Within EAM (force field), platinum is found to have a unit-cell volume of 62.84 Å³, a number of atoms in the cell of 4 and a volume per atom of 15.71 Å³.

rhombohedral BaSrZn$_{2}$ in R3m, no. 160 was studied in HSE06 hybrid DFT, where its volume of the unit cell (hexagonal axes) equals 460.1 Å³ and its number of formula units Z equals 3.

tetragonal Ag$_{2}$GeMgS$_{4}$ in I-42m, no. 121 was studied in AM05, where its conventional cell volume (16 atoms) equals 353.2 Å³ and its volume per atom equals 22.07 Å³.

tetragonal O$_{5}$VW in I4mm, no. 107 was studied in PET-OMat-S (machine-learned potential), where its unit-cell volume (Z = 2) equals 245.3 Å³.

Within rigid-ion Morse (force field), CuAlTi2O6 in R3 is found to have a conventional cell volume (hexagonal axes, Z = 3) of 285.0 Å³ and a volume per atom of 9.500 Å³.

Within MS2, cubic AlNb$_{2}$W in Fm-3m, no. 225 is found to have a unit cell volume (16 atoms) of 266.4 Å³ and a volume per atom of 16.65 Å³.

orthorhombic cesium lead bromide in Pnma, no. 62 was studied in DFT (PBEsol), where its unit-cell volume (Z = 4) equals 734.0 Å³.

Within r²SCANh, CuNiO(SO4) in C2/c is found to have a volume of the unit cell (32 atoms) of 344.0 Å³ and a volume per atom of 10.75 Å³.

Within r2SCAN meta-GGA, tetragonal Br$_{4}$Cs$_{2}$I$_{2}$Th in I4/mmm, no. 139 is found to have a cell volume (Z = 2) of 789.1 Å³.

Within r2SCAN meta-GGA, CrGe2 in P6222 is found to have a volume of the conventional unit cell (9 atoms) of 138.1 Å³ and a volume per atom of 15.34 Å³.

Within r²SCAN+rVV10, KLiZnO2 in I-4m2 is found to have a volume of the conventional unit cell (Z = 2) of 129.3 Å³ and a volume per atom of 12.93 Å³.

monoclinic B$_{11}$Li$_{6}$O$_{22}$Rb$_{5}$ in C2, no. 5 was studied in r2SCAN meta-GGA, where its conventional cell volume equals 1089 Å³ and its number of formula units Z equals 2.